DFT results

r2SCAN+rVV10 predicts that At₂Pb (P6₃mc, No. 186) has a wavenumber of the lowest-lying optical phonon at the Brillouin zone centre (negative if imaginary) of 13.63 cm-1.
r2SCAN gives AlCl₆MgTl (P312, No. 149) a wavenumber of the lowest-lying optical phonon at the Brillouin zone centre (negative if imaginary) of 43.90 cm-1, an ε_∞ (isotropic average) of 2.896, a mean long-wavelength refractive index of 1.702 and a n_e − n_o of 0.020.
r2SCAN predicts that La₂Ni₈PtSi (Immm, No. 71) has a wavenumber of the lowest-lying optical phonon at the Brillouin zone centre (negative if imaginary) of 66.09 cm-1.
In experiments on Ga2S3 (γ, F-43m), the electronic permittivity is 5.8 (298 K, infrared reflectivity). r2SCAN+D3(BJ)-ATM gives monoclinic Ga₂S₃ a wavenumber of the lowest-lying optical phonon at the Brillouin zone centre (negative if imaginary) of 73.80 cm-1, an ε_∞ (isotropic average) of 5.536 and a mean long-wavelength refractive index of 2.353.
MACE-MPA-0 (machine-learned potential) gives BaCa₂Zn₂ (Cmmm, No. 65) (remark: doubtful: it relaxed to a cell whose proportions differ from the given one's by over 8%) a wavenumber of the lowest-lying optical phonon at the Brillouin zone centre (negative if imaginary) of 45.11 cm-1.
HSE06 gives CuGa₂Hf (P4/mmm, No. 123) a wavenumber of the lowest-lying optical phonon at the Brillouin zone centre (negative if imaginary) of 93.05 cm-1.
LDA gives Li2MgGa (Fm-3m) a wavenumber of the lowest-lying optical phonon at the Brillouin zone centre (negative if imaginary) of 158.6 cm-1.
HSE06 gives Li2RaGeSe4 (I-42m) (+1.6% biaxial strain in the (001) plane, other dimensions held) a wavenumber of the lowest-lying optical phonon at the Brillouin zone centre (negative if imaginary) of 56.04 cm-1.
PBEsol predicts that PTa (I4₁md, No. 109) has a wavenumber of the lowest-lying optical phonon at the Brillouin zone centre (negative if imaginary) of 144.2 cm-1.
PBEsol gives GaPdPtTi (F4̄3m, No. 216) (cell parameters taken from TiPdNiGa) a wavenumber of the lowest-lying optical phonon at the Brillouin zone centre (negative if imaginary) of 90.34 cm-1.
HISS gives AlFeLa₂O₆ (I4/m, No. 87) ((001) plane strained biaxially by +1.5%) (remark: not the ground state) a wavenumber of the lowest-lying optical phonon at the Brillouin zone centre (negative if imaginary) of -97.29 cm-1.
PET-MAD-S 1.6 (machine-learned potential) predicts that PdRhSc₂ (Fm3̄m, No. 225) has a wavenumber of the lowest-lying optical phonon at the Brillouin zone centre (negative if imaginary) of 117.3 cm-1.
PBEsol predicts that AlAs₃B₂ (I4̄m2, No. 119) has a wavenumber of the lowest-lying optical phonon at the Brillouin zone centre (negative if imaginary) of 100.2 cm-1, an average lattice thermal conductivity at 300 K of 80.51 W m⁻¹ K⁻¹, an in-plane (⊥ c) lattice thermal conductivity at 300 K of 93.40 W m⁻¹ K⁻¹ and an isotopically pure lattice thermal conductivity κ_pure at 300 K, averaged over x, y and z of 81.99 W m⁻¹ K⁻¹.
HSE06 predicts that La₃OSn (Pm3̄m, No. 221) ((001) plane strained biaxially by +0.8%) has a wavenumber of the lowest-lying optical phonon at the Brillouin zone centre (negative if imaginary) of 90.10 cm-1.
MACE-MPA-0+D3(BJ) (machine-learned potential) predicts that BiInPt₂Ti₂ (I4̄2d, No. 122) has a wavenumber of the lowest-lying optical phonon at the Brillouin zone centre (negative if imaginary) of 70.12 cm-1.
SevenNet-l3i5 (machine-learned potential) predicts that Heusler GaRu₂Ti (Fm3̄m, No. 225) has a wavenumber of the lowest-lying optical phonon at the Brillouin zone centre (negative if imaginary) of 120.2 cm-1.